Simulation summary

tau-boride Zr2Co21B6 | r2SCAN meta-GGA | plasma frequency 2.73 eV | rms Fermi velocity 1.73 ×10⁵ m/s | resistivity times mean free path 16.5 ×10⁻¹⁶ Ω m² | spin polarisation of current 65 %
F12 Ge1 Te2 (Pnnm) | HSE06 hybrid DFT | calculated least direct gap 6.70 eV | calculated band gap with spin-orbit coupling 6.60 eV | calculated least direct gap with spin-orbit coupling 6.63 eV
As1 Fe2 La1 Sb1 (Cmcm) | PET-OMat-S (machine-learned potential) | lowest optical phonon at the zone centre (negative if imaginary) 74.01 cm⁻¹
NbRh–O-terminated diamond(001) interface | r²SCAN with HSE06 band edges (remark: this method failed its lab check) | electron barrier 3.18 eV | hole barrier 2.12 eV
Cs1 Mg4 Sb3 (P4/mmm) | DFT-LDA | formation energy -0.5 eV/atom
Ba1 Ca1 Mg1 Sb2 (Cmc2_1) | HSE06 with spin–orbit coupling | undoped conductivity over relaxation time (300 K) 4.7e-06 ×10¹⁸ per Ω m s | undoped conductivity over relaxation time (600 K) 0.0062 ×10¹⁸ per Ω m s | undoped conductivity over relaxation time (900 K) 0.087 ×10¹⁸ per Ω m s
BaCl2·2H2O (P2_1/c), holes | r²SCAN with spin–orbit coupling (remark: The holes are so heavy that they may hop rather than move in bands, which the calculation assumes) | highest power factor over relaxation time (300 K) 4.6 ×10¹⁰ W/(m K² s) | highest power factor over relaxation time (600 K) 6.2 ×10¹⁰ W/(m K² s) | highest power factor over relaxation time (900 K) 6.6 ×10¹⁰ W/(m K² s)
rock-salt KCl (Fm-3m), electrons | r²SCAN with spin–orbit coupling | highest power factor over relaxation time (300 K) 2.8 ×10¹⁰ W/(m K² s) | highest power factor over relaxation time (600 K) 7.7 ×10¹⁰ W/(m K² s) | highest power factor over relaxation time (900 K) 14 ×10¹⁰ W/(m K² s)